First-principles data

r2SCAN meta-GGA run on YVN2 (P63/mmc) finished: magnetic moment = 0.00 μB per formula unit
r2SCAN meta-GGA run on shandite-type Pb2Rh3Se2 finished: magnetic moment = 0.00 μB per formula unit
r2SCAN meta-GGA run on TaInSeS (P3m1, #156) finished: magnetic moment = 0.00 μB per formula unit
r2SCAN meta-GGA run on MnRe4C3 (P-6m2, #187) finished: magnetic moment = 0.00 μB per formula unit
r2SCAN meta-GGA run on GaHf2Sb3 (P-4m2, #115) finished: magnetic moment = 0.00 μB per formula unit
RPBE run on VCsBr3 (P6_3/mmc, #194) (remark: not the ground state) finished: magnetic moment = 3.0 μB per formula unit
r2SCAN meta-GGA run on La2TeS2 (Pnma, #62) finished: magnetic moment = 0.00 μB per formula unit
TPSS run on Mn5Hg3S8 (P3m1) (remark: not the ground state) finished: magnetic moment = 24.98 μB per formula unit
r2SCAN meta-GGA run on LaIn2 (Imma) finished: magnetic moment = 0.38 μB per formula unit
r2SCANh run on ZrSc2MgO6 (R3, #146) finished: magnetic moment = 0.00 μB per formula unit
DFT-LDA run on MnSr2O3Cl (P4/nmm, #129) finished: magnetic moment = 4.00 μB per formula unit
MVS run on SnZnNiCo (F-43m, #216) finished: magnetic moment = 1.24 μB per formula unit
WC run on CdFe6Ta (P4/mmm, #123) (remark: another spin order may be lower) finished: magnetic moment = 12.28 μB per formula unit
HSE06+D3 run on Sb2S6O21 (P-1, #2) finished: magnetic moment = 0.00 μB per formula unit
r2SCAN meta-GGA run on LiN2 (P6_3/mmc, #194) finished: magnetic moment = 0.00 μB per formula unit
r2SCAN+rVV10 run on RbAg3S2 (P-3m1) finished: magnetic moment = 0.00 μB per formula unit
HSE06 hybrid DFT run on MgCAs2 (I-42d) finished: magnetic moment = 0.00 μB per formula unit
r2SCAN+U run on Cr3CsO8 (Pnma, #62) finished: magnetic moment = 0.00 μB per formula unit
r2SCAN meta-GGA run on tarbuttite (zinc hydroxyphosphate) finished: magnetic moment = 0.00 μB per formula unit
r2SCAN meta-GGA run on Al2C (P6_3/mmc, #194) finished: magnetic moment = 0.00 μB per formula unit
r2SCAN meta-GGA run on Ga2Ag4Mg5 (Pbam, #55) finished: magnetic moment = 0.00 μB per formula unit
DFT (PBEsol) run on Mn4CdSe4Te (Cm, #8) (remark: not the ground state) finished: magnetic moment = 19.83 μB per formula unit
PBEsol+SOC run on Ni3Pt (R-3m, #166) finished: magnetic moment = 2.29 μB per formula unit
r2SCAN meta-GGA run on MoSrF6 (Fm-3m, #225) finished: magnetic moment = 0.00 μB per formula unit
r2SCAN meta-GGA run on Sc2CaTe4 (Pnma, #62) finished: magnetic moment = 0.00 μB per formula unit
r2SCAN meta-GGA run on CuSc2Si (P2_1/m, #11) finished: magnetic moment = 0.8 μB per formula unit
r2SCAN meta-GGA run on Ni6PtPd3Co6 (Fmm2, #42) (remark: another spin order may be lower) finished: magnetic moment = 17.70 μB per formula unit
DFT (PBEsol) run on InAgGd (P-62m, #189) finished: magnetic moment = 7.17 μB per formula unit
r2SCAN meta-GGA run on NpNbO6 (R-3) finished: magnetic moment = 0.00 μB per formula unit
r2SCAN+rVV10 run on CeTlP2Se6 (P2_1/c, #14) finished: magnetic moment = 1.0 μB per formula unit
r2SCAN meta-GGA run on FeTaP (Pnma, #62) finished: magnetic moment = 0.00 μB per formula unit
r2SCAN meta-GGA run on FeLuSi (Pnma, #62) finished: magnetic moment = 0.00 μB per formula unit